Crystal  Symmetry  Functional  Result
Cu4Te5O12Cl4  P4/n, No. 85  r2SCAN+U  cell volume V 829.5 Å³; number of formula units Z 2
Mo-Rh-Pt compound MoRh2Pt  Cmmm, No. 65  PBEsol  unit cell volume (Z = 2) 113.6 Å³; volume per atom 14.20 Å³
Ti3AlC2 MAX phase  -  HSE06+D3  unit cell volume (Z = 2) 143.6 Å³
SiGe3  I-42d  r2SCAN  unit cell volume 352.8 Å³; number of formula units Z 4
defect chalcopyrite ZnGa2S4  -  MACE-MPA-0 (machine-learned potential)  unit cell volume 305.6 Å³; number of atoms in the cell 14
Ge2Si3  C2/c, No. 15  r2SCAN  unit cell volume 421.4 Å³; number of formula units Z 4; volume per atom 21.07 Å³
InSb3SeTe5  Pm, No. 6  r2SCAN+D3(BJ)  unit cell volume (10 atoms) 315.4 Å³; volume per atom 31.54 Å³
Ag-Cu compound Ag7Cu3  P4/mmm, No. 123  PET-OMAD-S (machine-learned potential)  cell volume V 150.4 Å³; number of atoms in the cell 10
hexagonal antiperovskite SbBa3N  -  PBEsol  cell volume 316.8 Å³; number of formula units Z 2; volume per atom 31.68 Å³
niccolite (NiAs)  -  PBE  unit cell volume (4 atoms) 58.14 Å³
sodium strontium rhodium fluoride NaSrRhF6  P312, No. 149  PBEsol  volume of the conventional unit cell (9 atoms) 135.4 Å³
zinc titanium nitride ZnTiN2  I-42d, No. 122  r2SCAN  unit cell volume (16 atoms) 191.2 Å³
SrCo2O3  Cmmm  PBEsol  volume of the conventional unit cell (12 atoms) 151.7 Å³
samarium thulium oxide Sm3TmO6  Ia-3, No. 206  HSE06  volume of the unit cell 1256 Å³; number of atoms in the cell 80; volume per atom 15.70 Å³
SiN  Pnnm, No. 58  r2SCAN  unit cell volume (Z = 4) 99.75 Å³
silver zinc tin germanide Ag3Zn3SnGe  Pm, No. 6  MACE-MPA-0 (machine-learned potential)  unit cell volume (Z = 1) 145.5 Å³